Computed values

* vacancy-ordered double perovskite cesium tin(IV) chloride: PBEsol volume of the conventional unit cell (36 atoms) 1106 Å³, volume per atom 30.73 Å³
* copper hafnium oxide Cu2HfO3 (Cm, #8): HSE06 cell volume V (Z = 4) 327.1 Å³
* CuAlSiTe4 (I-4): PET-OMAD-S (machine-learned potential) volume of the conventional unit cell 400.2 Å³, number of formula units Z 2
* yttrium aluminum nitride YAl5N6 (C2/m, #12): r2SCAN+rVV10 unit cell volume 224.4 Å³, number of atoms in the cell 24